Computed values

SrCa3Ag (Pm-3m) by PET-OMAD-S (machine-learned potential) → volume of the conventional unit cell (5 atoms) 197.9 Å³, volume per atom 39.57 Å³
Li2TeF6 (P-31m) by GGA-PBEsol → volume of the conventional unit cell (Z = 1) 104.1 Å³
Lu3ZnN (P4/mmm) by r²SCAN → volume of the conventional unit cell 95.49 Å³, number of atoms in the cell 5, volume per atom 19.10 Å³
tetragonal Cd2Pb3S5 (I4/mmm) by r2SCAN+rVV10 → volume of the conventional unit cell 478.0 Å³, number of atoms in the cell 20, volume per atom 23.90 Å³
tetragonal Ni5CoSi3 (I-4m2) by PET-OMat-S (machine-learned potential) → volume of the conventional unit cell (18 atoms) 222.5 Å³, volume per atom 12.36 Å³
rhombohedral Au3Y2Si (R-3m) by HSE → volume of the conventional unit cell (hexagonal axes, Z = 3) 358.9 Å³
rhombohedral Nb5ZrN6 (R32) by GGA-PBE → volume of the conventional unit cell (hexagonal axes) 400.0 Å³, number of formula units Z 3
tetragonal Sc5BS4 (I4/m) by r²SCAN → volume of the conventional unit cell 345.6 Å³, number of formula units Z 2, volume per atom 17.28 Å³
orthorhombic Cu2PbBaTe4 (Imma) by GGA-PBEsol → volume of the conventional unit cell (32 atoms) 919.9 Å³
monoclinic InYNa2O4 (P2/m) by optB86b-vdW → volume of the conventional unit cell 105.4 Å³, number of atoms in the cell 8, volume per atom 13.17 Å³
orthorhombic Ta2O5 (Pmmn) by GGA-PBEsol → volume of the conventional unit cell 193.5 Å³, number of atoms in the cell 14
cubic PbPtNb6 (F4_132) by r²SCAN → volume of the conventional unit cell (64 atoms) 1162 Å³
monoclinic VZrKO5 (C2/c) by r²SCAN → volume of the conventional unit cell 478.1 Å³, number of atoms in the cell 32, volume per atom 14.94 Å³
cubic Sn3SiGe4 (P-43m) by PET-OMat-S (machine-learned potential) → volume of the conventional unit cell 222.5 Å³, number of formula units Z 1
Hf3P4 (R-3m) by r2SCAN+rVV10 → volume of the conventional unit cell (hexagonal axes) 404.0 Å³, number of atoms in the cell 21, volume per atom 19.24 Å³
Rh3Cu3Al2 (R-3m) by PET-MAD-S 1.6 (machine-learned potential) → volume of the conventional unit cell (hexagonal axes, Z = 3) 316.5 Å³
trigonal NiPd2Mo2Si4 (P3m1) by GGA-PBE → volume of the conventional unit cell 143.7 Å³, number of formula units Z 1
zinc-blende GaP (F-43m) by PET-OMat-S (machine-learned potential) → volume of the conventional unit cell 166.9 Å³, number of formula units Z 4
tetragonal NbEuO4 (I4_1/a) by r²SCAN → volume of the conventional unit cell (24 atoms) 308.9 Å³
rhombohedral CuNiGeAs (R-3m) by r2SCAN+rVV10 → volume of the conventional unit cell (hexagonal axes) 360.0 Å³, number of atoms in the cell 24, volume per atom 15.00 Å³
monoclinic GeSeS (P2_1/c) by r2SCAN+D4 → volume of the conventional unit cell (12 atoms) 318.1 Å³, volume per atom 26.51 Å³
orthorhombic Zn2HgSeTe2 (Imm2) by Stillinger-Weber (force field) → volume of the conventional unit cell (12 atoms) 337.7 Å³
monoclinic HgMg4S2Te3 (Cm) by HSE → volume of the conventional unit cell 585.4 Å³, number of formula units Z 2
trigonal WTi2C2Si (P3m1) by HSE → volume of the conventional unit cell 141.3 Å³, number of atoms in the cell 12
rhombohedral NbTi (R-3m) by PET-OMat-S (machine-learned potential) → volume of the conventional unit cell (hexagonal axes, Z = 3) 108.7 Å³
orthorhombic In6NPSb4 (Pmm2) by PET-OMat-S (machine-learned potential) → volume of the conventional unit cell 366.4 Å³, number of atoms in the cell 12
monoclinic YKGeSe4 (P2_1) by r2SCAN+rVV10 → volume of the conventional unit cell (Z = 2) 392.7 Å³, volume per atom 28.05 Å³
tetragonal Pb5Sn3O8 (I4mm) by r²SCAN → volume of the conventional unit cell 629.6 Å³, number of atoms in the cell 32
monoclinic ZnCd5Hg4Te2S8 (C2) by r2SCAN+rVV10 → volume of the conventional unit cell 1049 Å³, number of atoms in the cell 40, volume per atom 26.22 Å³
rhombohedral Sc2BiYS6 (R3) by r²SCAN → volume of the conventional unit cell (hexagonal axes, 30 atoms) 704.1 Å³
LiCo2GaO4 (C2/m) by PET-OMAD-S (machine-learned potential) → volume of the conventional unit cell (16 atoms) 155.0 Å³
orthorhombic B3N2As (Fmm2) by r2SCAN+D3(BJ) → volume of the conventional unit cell 289.7 Å³, number of atoms in the cell 24